DFT results

compound, symmetry, case, theory, result
Zn2SiTe4, I-42m, -, ensemble Monte Carlo (on r2SCAN's valleys corrected by HSE06), electron vd (100 kV/cm) 0.50 10⁷ cm/s
Zn2Ge2As3P, C2, -, ensemble Monte Carlo (on r2SCAN's valleys corrected by HSE06), electron vd (100 kV/cm) 0.63 10⁷ cm/s
Cs2BeGeTe4, Fddd, "bands: hse06, direction: fastest, kelvin: 300, field: 100, length: 50", ensemble Monte Carlo (on r2SCAN's valleys corrected by HSE06), electron vd (100 kV/cm) 0.08 10⁷ cm/s; average electron energy at 100 kV/cm 0.041 eV; average electron velocity over the first 50 nm at 100 kV/cm 0.07 10⁷ cm/s; electron mobility parallel to the electric field (Monte Carlo) 8 cm² V⁻¹ s⁻¹